[r2SCAN meta-GGA] rhodium orthovanadate (space group Cmm2, No. 35): formation enthalpy = -1.8 eV atom⁻¹
[r2SCAN meta-GGA] SrAlO(BO₃) (space group Pccn, No. 56): formation enthalpy = -3.1 eV atom⁻¹
[HSE06 hybrid DFT] NaMnCr₃S₆ (space group C2, No. 5): formation enthalpy = -1.1 eV atom⁻¹
[r2SCAN meta-GGA] Lu₂MnPt₂ (space group C2/c, No. 15): formation enthalpy = -1.0 eV atom⁻¹
[r2SCAN+rVV10] Tl₂FeGaSe₄ (space group P4̄m2, No. 115): formation enthalpy = -0.5 eV atom⁻¹
[r2SCAN+rVV10] SrMgSn (space group Pnma, No. 62): formation enthalpy = -0.7 eV atom⁻¹
[r2SCAN+rVV10] Cs2Hg6Te7 (space group P42nm), no spin: formation enthalpy = -0.4 eV atom⁻¹
[rev-vdW-DF2] GeNCl (space group Pmn2₁, No. 31): formation enthalpy = -0.4 eV atom⁻¹
[r2SCAN meta-GGA] BaAlReO6 (space group P312), no spin: formation enthalpy = -2.6 eV atom⁻¹
[revPBE] MoTaCN (space group P3m1, No. 156): formation enthalpy = -0.4 eV atom⁻¹
[r2SCAN+rVV10] YMgAgP2 (space group P3m1): formation enthalpy = -1.0 eV atom⁻¹
[r2SCAN meta-GGA] ScPd₃B (space group Pm3̄m, No. 221): formation enthalpy = -0.5 eV atom⁻¹